{"formula": "TiPt2Zn2Ga", "sg": "Pmc21", "xc": "DFT-r2SCAN", "unit-cell volume [Å³]": 184.2, "number of formula units Z": 2}
{"formula": "AgMn2AlO4", "sg": "I-42m", "xc": "DFT-r2SCAN", "remark": "not the ground state", "cell volume [Å³]": 206.3, "number of formula units Z": 2}
{"formula": "OsC4O4Cl2", "sg": "C2/c", "xc": "r²SCAN+rVV10", "unit-cell volume [Å³]": 755.5, "number of atoms in the cell": 44}
{"formula": "Pt2CuZn", "sg": "P4/mmm", "xc": "DFT-PBEsol", "cell volume (Z = 1) [Å³]": 54.40}